First-principles data

Crystal & Space group & Functional & Unit-cell volume [Å³] & Number of atoms in the cell & Volume per atom [Å³] \\
\hline
Sr2TiSnO6 & P4/mmm & MACE-MPA-0 (machine-learned potential) & 130.4 & 10 & 13.04 \\